Simulation summary

Q: What does r²SCAN with HSE06 band edges give for a Eu dopant on a Li site in F6HfLi2 (space group P-31m, trigonal) (growth conditions giving the lowest defect formation energy)?
A: The formation energy with Fermi level at valence band top (charge +2) is -10.28 eV, the formation energy with Fermi level at valence band top (charge +1) is -5.30 eV, the formation energy with Fermi level at valence band top (charge 0) is 3.45 eV, the formation energy with Fermi level at valence band top (charge -1) is 12.66 eV and the formation energy with Fermi level at valence band top (charge -2) is 21.99 eV.

Task: estimate the r²SCAN with HSE06 band edges result for interstitial H in NaO3P (space group P-1, triclinic) (growth conditions giving the lowest defect formation energy).
Answer: formation energy with Fermi level at valence band top (charge +1) -2.08 eV and formation energy with Fermi level at valence band top (charge -1) 6.37 eV

Task: estimate the r²SCAN+rVV10 with HSE06 band edges result for a Tb dopant on a Ba site in Ba2HfS2Se2 (space group I4/mmm, tetragonal) (growth conditions giving the lowest defect formation energy).
Answer: formation energy with Fermi level at valence band top (charge +1) -0.72 eV and formation energy with Fermi level at valence band top (charge 0) 0.68 eV

Q: What does r²SCAN with HSE06 band edges give for a Ta self-interstitial in wolframite-type GaO4Ta (space group P2/c, monoclinic) (growth conditions giving the lowest defect formation energy) (remark: further charges may be stable)?
A: The formation energy with Fermi level at valence band top (charge +1) is 2.22 eV and the formation energy with Fermi level at valence band top (charge 0) is 6.37 eV.

Task: estimate the r²SCAN with HSE06 band edges result for a B dopant on a C site in CN4Si2 (space group Aea2, orthorhombic) (in equilibrium with the competing phases the host would decompose into) (remark: further charges may be stable).
Answer: formation energy with Fermi level at valence band top (charge 0) 2.48 eV and formation energy with Fermi level at valence band top (charge -1) 4.77 eV

Task: estimate the r²SCAN+rVV10 with HSE06 band edges result for C vacancy in C16H13ClO2S (space group P-1) (site 2i at 0.31 0.05 1.02, in equilibrium with the phases into which the crystal would decompose).
Answer: formation energy with Fermi level at valence band top (charge 0) 1.00 eV

Q: What does r²SCAN with HSE06 band edges give for Al on the Cu site in Al2Cu2S3Se (space group C2, monoclinic) (growth conditions giving the lowest defect formation energy)?
A: The formation energy with Fermi level at valence band top (charge +2) is -0.95 eV, the formation energy with Fermi level at valence band top (charge +1) is 0.97 eV, the formation energy with Fermi level at valence band top (charge 0) is 2.49 eV, the formation energy with Fermi level at valence band top (charge -1) is 5.46 eV, the formation energy with Fermi level at valence band top (charge -2) is 8.13 eV and the formation energy with Fermi level at valence band top (charge -3) is 11.86 eV.

Q: What does r²SCAN with HSE06 band edges give for a vacant Si site in BeCu2S4Si (space group I-42m, tetragonal) (growth conditions giving the lowest defect formation energy) (remark: further charges may be stable)?
A: The formation energy with Fermi level at valence band top (charge +2) is 4.18 eV, the formation energy with Fermi level at valence band top (charge 0) is 3.62 eV, the formation energy with Fermi level at valence band top (charge -1) is 4.52 eV, the formation energy with Fermi level at valence band top (charge -2) is 5.91 eV, the formation energy with Fermi level at valence band top (charge -3) is 7.78 eV and the formation energy with Fermi level at valence band top (charge -4) is 10.23 eV.

Task: estimate the r²SCAN+rVV10 with HSE06 band edges result for La vacancy in LaYTe3 (space group Cmcm) (in the growth that favours it most) (remark: further charges may be stable).
Answer: formation energy with Fermi level at valence band top (charge +1) 2.90 eV, formation energy with Fermi level at valence band top (charge -1) 2.28 eV, formation energy with Fermi level at valence band top (charge -2) 2.52 eV and formation energy with Fermi level at valence band top (charge -3) 3.05 eV

Task: estimate the r²SCAN+rVV10 with HSE06 band edges result for O vacancy in PdSe2O5 (space group C2/c) (site 8f at 0.13 0.23 0.13, in equilibrium with the phases into which the crystal would decompose) (remark: further charges may be stable).
Answer: formation energy with Fermi level at valence band top (charge 0) 0.65 eV

Task: estimate the r²SCAN with HSE06 band edges result for a F dopant on an O site in CaO6V2 (space group C2/m, monoclinic) (most favourable growth environment for this defect, position 4i, (x, y, z) = (0.09, 0, 0.73)) (remark: further charges may be stable).
Answer: formation energy with Fermi level at valence band top (charge +1) -2.14 eV and formation energy with Fermi level at valence band top (charge 0) 0.49 eV

Q: What does r²SCAN+rVV10 with HSE06 band edges give for La on Sr's site in Sr4BiI5 (space group C2/m) (site 4i at 0.5 0 0.76, in the growth that favours it most) (remark: further charges may be stable)?
A: The formation energy with Fermi level at valence band top (charge +1) is -0.66 eV, the formation energy with Fermi level at valence band top (charge -1) is 2.82 eV and the formation energy with Fermi level at valence band top (charge -2) is 5.25 eV.